Computed values

| Formula | Symmetry | Theory | Result |
|---|---|---|---|
| NaN$_{3}$ | No. 123 | DFT-r2SCAN | volume of the conventional unit cell 52.76 Å³; number of atoms in the cell 4 |
| PdHf$_{15}$O$_{32}$ | No. 1 | DFT-r2SCAN | unit cell volume (Z = 1) 552.5 Å³; volume per atom 11.51 Å³ |
| Y$_{2}$IrSi | No. 38 | rev-vdW-DF2 | volume of the conventional unit cell (Z = 2) 173.8 Å³; volume per atom 21.72 Å³ |
| TaCl5 | C2/m | DFT-HSE06 | unit cell volume (72 atoms) 2547 Å³ |